{"compound": "NaFe2OsO6", "space_group": "R3", "method": "r2SCAN meta-GGA", "unit cell volume (hexagonal axes, Z = 3) [Å³]": 318.0}
{"compound": "GeO2", "space_group": "I41/amd", "method": "SevenNet-0+D3(BJ) (machine-learned potential)", "conventional cell volume [Å³]": 127.0, "number of atoms in the cell": 12}
{"compound": "Hf8Ru2CoRh", "space_group": "I4/mmm", "method": "MACE-MPA-0 (machine-learned potential)", "unit cell volume [Å³]": 443.7, "number of atoms in the cell": 24}
{"compound": "AlN", "space_group": "F-43m", "method": "r2SCAN meta-GGA", "cell volume V (8 atoms) [Å³]": 83.32}
{"compound": "CdHgSeTe", "space_group": "P3m1", "method": "PET-MAD-S 1.6 (machine-learned potential)", "unit-cell volume (4 atoms) [Å³]": 129.2}
{"compound": "Li2O", "space_group": "Pnma", "method": "optB88-vdW", "volume of the unit cell (Z = 4) [Å³]": 96.00}
{"compound": "PrNi5", "space_group": "P6/mmm", "method": "r2SCAN meta-GGA", "unit-cell volume (Z = 1) [Å³]": 83.16, "volume per atom [Å³]": 13.86}
{"compound": "HfTiV4", "space_group": "F-43m", "method": "r2SCAN meta-GGA", "volume of the conventional unit cell [Å³]": 385.2, "number of atoms in the cell": 24}
{"compound": "Mg2Pd", "space_group": "P6222", "method": "r2SCAN meta-GGA", "unit-cell volume (9 atoms) [Å³]": 155.9, "volume per atom [Å³]": 17.32}
{"compound": "cobaltite (CoAsS)", "method": "HSE06 hybrid DFT", "volume of the unit cell [Å³]": 170.6, "number of formula units Z": 4}
{"compound": "Sc4Ru3Si", "space_group": "P4/mmm", "method": "r2SCAN meta-GGA", "cell volume V (8 atoms) [Å³]": 132.8, "volume per atom [Å³]": 16.60}
{"compound": "CuInSnTeSe3", "space_group": "P1", "method": "DFT (PBEsol)", "unit-cell volume (7 atoms) [Å³]": 190.1}